Simulation summary

1. AuAgMg6 (P-6m2): r²SCAN energy above hull 44 meV/atom, cohesive energy 2.31 eV/atom, states at Fermi level 0.29 per eV per atom, unenhanced Sommerfeld coefficient 5.52 mJ/(mol K²), density 4.84 g/cm³, formation energy with spin-orbit coupling -0.244 eV/atom
2. ordered Nb3In0.25Al0.75 (Pmmm): r²SCAN energy above hull 34 meV/atom, cohesive energy 5.83 eV/atom, states at Fermi level 1.31 per eV per atom, unenhanced Sommerfeld coefficient 12.40 mJ/(mol K²), density 7.67 g/cm³